| Formula | Space group | Case | observed | Method | Remark | Result |
|---|---|---|---|---|---|---|
| tin sulfide (SnS₂) | R3̄m | nanosheet, 2-layer | - | PBEsol+D3(BJ) | - | conduction-band effective mass 0.36 m₀ |
| Ta/ZnS(001) contact | - | - | Ta on ZnS: Schottky barrier for electrons 1.1 eV (300 K, n-type, highest reported value) | r2SCAN with HSE06 band edges | this method failed a lab check: a barrier's change between two contacts on one III–V crystal; this method failed a lab check: a barrier's change between two nitrides or other such compounds on Si or Ge | n-type barrier height 1.10 eV; p-type barrier height 2.26 eV |
| CaRhCl6 | R-3 | - | - | SevenNet-l3i5 (machine-learned potential) | - | bulk elastic modulus 17 GPa |
| Hf1 N1 O3 Ta1 | P2₁ | - | - | r²SCAN | - | spin-orbit-corrected cohesive energy E_coh 7.41 eV atom⁻¹ |
| AgGaSiSe4 | I-4 | - | - | r²SCAN | - | NLO coefficient d_powder 29.7 pm/V; maximum SHG coefficient d for parallel pump and harmonic polarizations 40.5 pm/V; Miller δ 0.140 pm/V |
| titanium nickel germanide (TiNi₄Ge) | C2/m | - | - | r²SCAN | - | DOS at EF 0.56 per eV per atom |
| magnesium zirconium oxide (MgZrO₃) | P4mm | - | - | r²SCAN | - | calculated band gap Eg 2.85 eV |
| barium palladium tungsten oxide (BaPdWO₆) | P312 | - | - | r2SCAN + SOC | - | valence-band spin splitting 130 meV; spin-splitting energy ΔE (CB) 11 meV |
| SrPt3Al9 | R32 | - | - | r²SCAN | - | number of electrons per f.u. not assigned to any atom 0.60 |
| B1 Be1 Mg1 N1 | P3̄m1 | - | - | r²SCAN | - | shear modulus 135 GPa; elastic modulus 323 GPa |
| nickel ruthenium silicide (NiRuSi₂) | P2₁ | - | - | r²SCAN | - | bulk elastic modulus 230 GPa |
| intermetallic Mg₄PdZn₂ | R3̄m | - | - | r²SCAN | - | hyperbolic bandwidth 0.00 eV; average imaginary part of the interband relative permittivity (800–2500 nm) 40 |